Simulation summary

SCAN gives Os4Si3Ge [R3] (on the lattice of V4Si3Ge) a theoretical bandgap of 0.59 eV.
r2SCAN meta-GGA gives Ni1 Si3 [R-3m, rhombohedral] a theoretical bandgap of 0.00 eV.
PBEsol+D3(BJ) predicts that La2 S2 Te1 [Immm, orthorhombic] has a theoretical bandgap of 1.91 eV.
HSE06 hybrid DFT gives O2 Ti1 [C2/m, monoclinic] a theoretical bandgap of 4.51 eV. Experiment gives O2 Ti1 (phase not stated) a band gap of 3.0 eV (bulk).